Crystal  Space group  Method  Result
bcc tungsten  -  optB88-vdW  volume of the unit cell 32.14 Å³; number of atoms in the cell 2
Rb3CuSe2  R-3c  r²SCAN+rVV10  volume of the unit cell (hexagonal axes, 36 atoms) 1338 Å³
Mn5Ni4Be2Sb  P4/mmm  r²SCAN+rVV10  volume of the unit cell (Z = 1) 149.3 Å³; volume per atom 12.44 Å³
La5NO2Se2S2  C2/m  GGA-PBEsol  volume of the unit cell 1060 Å³; number of atoms in the cell 48; volume per atom 22.08 Å³